compound, space group, system, theory, remark, result
C-type Y2O3, -, "In replacing Y (In_Y), site 8a: 0 0 0", r2SCAN with HSE06 band edges, -, transition level above valence band (0/-2) 4.81 eV; transition level below conduction band (0/-2) 0.84 eV
MgTe, F-43m, Li replacing Mg (Li_Mg), r2SCAN+rVV10 with HSE06 band edges, further charges may be stable, transition level above valence band (0/-1) 0.90 eV; transition level below conduction band (0/-1) 2.43 eV
BaAgScSe3, P21/m, H interstitial (H_i), r2SCAN+rVV10 with HSE06 band edges, -, transition level above valence band (+1/-1) 0.80 eV; transition level below conduction band (+1/-1) 0.62 eV
alpha-Al2O3, R-3c, Mg replacing Al adjacent to N replacing O (Mg_Al–N_O), PBE0, Mg_Al–N_O(-2) is lower with its parts further apart, transition level above valence band (-1/-2) 4.36 eV
SiSe2, P21/c, "Mn on Si's site, site 4e at 0.12 0.06 0.12", r2SCAN+rVV10 with HSE06 band edges, -, transition level above valence band (+1/0) 0.15 eV; transition level below conduction band (+1/0) 3.09 eV; transition level above valence band (0/-1) 1.32 eV; transition level below conduction band (0/-1) 1.92 eV; transition level above valence band (-1/-2) 2.44 eV; transition level below conduction band (-1/-2) 0.80 eV
o-HfO2, Pca21, Mn interstitial (Mn_i), r2SCAN with HSE06 band edges, further charges may be stable, transition level above valence band (+4/+3) 1.93 eV; transition level below conduction band (+4/+3) 4.16 eV; transition level above valence band (+3/+2) 2.55 eV; transition level below conduction band (+3/+2) 3.53 eV; transition level above valence band (+2/+1) 3.53 eV; transition level below conduction band (+2/+1) 2.56 eV
amorphous ZnSnO3, -, "holes trapped by the film itself, mean over sites", DFT-HSE06, this method failed its lab check; a learned potential made the glass, transition level above valence band (+2/+1) 1.11 eV; transition level below conduction band (+2/+1) 1.39 eV; transition level above valence band (+1/0) 0.72 eV; transition level below conduction band (+1/0) 1.78 eV; transition level above valence band (+2/0) 0.92 eV; transition level below conduction band (+2/0) 1.59 eV
Ba3In2O6, I4/mmm, interstitial In (In_i), r2SCAN with HSE06 band edges, further charges may be stable, transition level above valence band (+3/+2) 2.00 eV; transition level below conduction band (+3/+2) 0.09 eV; transition level above valence band (+2/+1) 2.05 eV; transition level below conduction band (+2/+1) 0.04 eV; transition level above valence band (+1/0) 2.09 eV; transition level below conduction band (+1/0) 0.01 eV
BeS, R3m, Li interstitial (Li_i), r2SCAN with HSE06 band edges, -, transition level above valence band (+1/0) 3.95 eV; transition level below conduction band (+1/0) 0.15 eV
K3Ag3As2, R-3m, interstitial K (K_i), r2SCAN+rVV10 with HSE06 band edges, -, transition level above valence band (+1/0) 1.61 eV; transition level below conduction band (+1/0) 0.03 eV
monoclinic ZrO2, P21/c, F replacing O adjacent to Sr replacing Zr (F_O–Sr_Zr), PBE0, the host may rearrange around F_O–Sr_Zr(+1), transition level above valence band (+1/-1) 1.48 eV
SrY2Si3O10, P-1, "Si vacancy (V_Si), site multiplicity 2, Wyckoff letter i, coordinates 0.17, 0.23, 0.04", DFT-HSE06, -, transition level above valence band (0/-2) 2.66 eV; transition level below conduction band (0/-2) 4.15 eV; transition level above valence band (-2/-4) 3.72 eV; transition level below conduction band (-2/-4) 3.09 eV
4H-SiC, -, C-on-Si antisite defect adjacent to N replacing C (C_Si–N_C), DFT-HSE06, -, transition level above valence band (+1/0) 1.77 eV; transition level below conduction band (+1/0) 1.37 eV; transition level above valence band (0/-1) 2.85 eV; transition level below conduction band (0/-1) 0.29 eV
Lu2WO6, P212121, "Cl on O's site, site 4a at 0.18 0.64 0.82", r2SCAN with HSE06 band edges, -, transition level above valence band (+1/0) 3.92 eV; transition level below conduction band (+1/0) 1.05 eV
Mg2GeO4, Fd-3m, Sb on Ge's site, r2SCAN with HSE06 band edges, -, transition level above valence band (+1/0) 3.75 eV; transition level below conduction band (+1/0) 1.47 eV; transition level above valence band (0/-1) 4.55 eV; transition level below conduction band (0/-1) 0.67 eV
AuGaS2, Cc, "Ga-on-S antisite defect (Ga_S), site 4a: 0.17 0.38 0.18", r2SCAN with HSE06 band edges, further charges may be stable, transition level above valence band (+1/0) 0.74 eV; transition level below conduction band (+1/0) 1.41 eV; transition level above valence band (0/-1) 0.97 eV; transition level below conduction band (0/-1) 1.18 eV; transition level above valence band (-1/-2) 1.93 eV; transition level below conduction band (-1/-2) 0.22 eV
Ag2HgGeTe3S, Cm, "Te vacancy (V_Te), 4b (0.38, 0.27, 0.28)", DD-RSH-CAM, -, transition level above valence band (0/-1) 0.73 eV; transition level below conduction band (0/-1) 0.16 eV; transition level above valence band (-1/-2) 0.75 eV; transition level below conduction band (-1/-2) 0.13 eV
orthorhombic MgGeN2, Pna21, Fe on Mg's site, r2SCAN with HSE06 band edges, -, transition level above valence band (+1/0) 2.26 eV; transition level below conduction band (+1/0) 1.88 eV
Ba2LaSbO6, R-3, Sb vacancy (V_Sb), DD-RSH-CAM, -, transition level above valence band (+3/+2) 2.37 eV; transition level below conduction band (+3/+2) 4.87 eV; transition level above valence band (+2/+1) 2.74 eV; transition level below conduction band (+2/+1) 4.50 eV; transition level above valence band (+1/-1) 3.02 eV; transition level below conduction band (+1/-1) 4.22 eV
AgCuCdSiTe4, I-4, H interstitial (H_i), r2SCAN+rVV10 with HSE06 band edges, -, transition level above valence band (+1/-1) 0.45 eV; transition level below conduction band (+1/-1) 0.72 eV
In4AsP3, Amm2, H interstitial (H_i), DD-RSH-CAM, -, transition level above valence band (+1/0) 1.14 eV; transition level below conduction band (+1/0) 0.00 eV
HgBeSe2, Pna21, Al on Be's site, DD-RSH-CAM, -, transition level above valence band (+1/0) 2.23 eV; transition level below conduction band (+1/0) 0.01 eV
wurtzite GaAs, -, O replacing As (O_As), r2SCAN with HSE06 band edges, further charges may be stable, transition level above valence band (+1/-1) 0.90 eV; transition level below conduction band (+1/-1) 0.45 eV
Hf3TiO8, P-1, "Nb replacing Hf (Nb_Hf), site multiplicity 2, Wyckoff letter i, coordinates 0.22, 0.79, 0.77", DD-RSH-CAM, further charges may be stable, transition level above valence band (+1/-1) 4.06 eV